Calculated properties

PdAg$_2$Au$_6$ [C2/m, No. 12] by r²SCAN -> V$_{zz}$ at the Ag nucleus -2.69 ×10²¹ V/m², asymmetry parameter η of the Ag EFG tensor 0.72
YMg$_4$Au$_2$ [P4$_2$/mnm, No. 136] by r²SCAN -> V$_{zz}$ at the Y nucleus 6.64 ×10²¹ V/m², asymmetry parameter η of the Y EFG tensor 0.05, V$_{zz}$ at the Mg nucleus -1.06 ×10²¹ V/m², asymmetry parameter η of the Mg EFG tensor 0.86, Mg quadrupolar coupling magnitude 5.11 MHz, highest Mg NQR frequency 1.38 MHz
CaLaGa$_2$ [P4/mmm, No. 123] by r²SCAN -> V$_{zz}$ at the Ca nucleus 0.03 ×10²¹ V/m², V$_{zz}$ at the La nucleus -2.15 ×10²¹ V/m², asymmetry parameter η of the La EFG tensor 0.00, La quadrupolar coupling magnitude 10.7 MHz, highest La NQR frequency 2.30 MHz, V$_{zz}$ at the Ga nucleus -0.32 ×10²¹ V/m²
CmRhIr [Imma, No. 74] by r²SCAN -> V$_{zz}$ at the Rh nucleus -8.46 ×10²¹ V/m², asymmetry parameter η of the Rh EFG tensor 0.06
La$_4$CoSnSb [Cmcm, No. 63] by r²SCAN -> V$_{zz}$ at the Co nucleus -13.3 ×10²¹ V/m², asymmetry parameter η of the Co EFG tensor 0.00, Co quadrupolar coupling magnitude 135 MHz, highest Co NQR frequency 28.8 MHz, V$_{zz}$ at the Sn nucleus -3.70 ×10²¹ V/m², asymmetry parameter η of the Sn EFG tensor 0.13
Ca$_4$ScHf$_3$As$_8$ [R$\bar{3}$m, No. 166] by r²SCAN -> V$_{zz}$ at the Sc nucleus -0.68 ×10²¹ V/m², asymmetry parameter η of the Sc EFG tensor 0.00, Sc quadrupolar coupling magnitude 3.61 MHz, highest Sc NQR frequency 0.773 MHz, V$_{zz}$ at the Hf nucleus 3.92 ×10²¹ V/m², asymmetry parameter η of the Hf EFG tensor 0.92
LaMg$_2$GaGe [I4mm, No. 107] by r²SCAN -> V$_{zz}$ at the Ge nucleus 7.15 ×10²¹ V/m², asymmetry parameter η of the Ge EFG tensor 0.00, Ge quadrupolar coupling magnitude 33.9 MHz, highest Ge NQR frequency 5.65 MHz
Ti2VB2 [P4/mbm] by r²SCAN -> V$_{zz}$ at the Ti nucleus -2.06 ×10²¹ V/m², asymmetry parameter η of the Ti EFG tensor 0.80, Ti quadrupolar coupling magnitude 12.3 MHz, highest Ti NQR frequency 2.45 MHz, V$_{zz}$ at the V nucleus 2.48 ×10²¹ V/m², asymmetry parameter η of the V EFG tensor 0.00
Ca$_2$FeB$_{10}$ [Pbam, No. 55] by r²SCAN -> V$_{zz}$ at the Ca nucleus 1.02 ×10²¹ V/m², asymmetry parameter η of the Ca EFG tensor 0.70, Ca quadrupolar coupling magnitude 1.01 MHz, highest Ca NQR frequency 0.205 MHz, V$_{zz}$ at the Fe nucleus -3.90 ×10²¹ V/m², asymmetry parameter η of the Fe EFG tensor 0.86
Sr8Pd2Au [C2/m] by r²SCAN -> V$_{zz}$ at the Pd nucleus -3.75 ×10²¹ V/m², asymmetry parameter η of the Pd EFG tensor 0.13, Pd quadrupolar coupling magnitude 59.8 MHz, highest Pd NQR frequency 17.9 MHz
CmHP$_4$O$_{12}$ [P$\bar{1}$, No. 2] by r²SCAN -> V$_{zz}$ at the H nucleus 2.96 ×10²¹ V/m², asymmetry parameter η of the H EFG tensor 0.12, H quadrupolar coupling magnitude 0.205 MHz, highest H NQR frequency 0.159 MHz
Ca$_2$TaN$_3$ [Cmc2$_1$, No. 36] by r²SCAN -> V$_{zz}$ at the Ca nucleus -0.39 ×10²¹ V/m², asymmetry parameter η of the Ca EFG tensor 0.66, Ca quadrupolar coupling magnitude 0.382 MHz, highest Ca NQR frequency 0.078 MHz, V$_{zz}$ at the Ta nucleus 28.7 ×10²¹ V/m², asymmetry parameter η of the Ta EFG tensor 0.23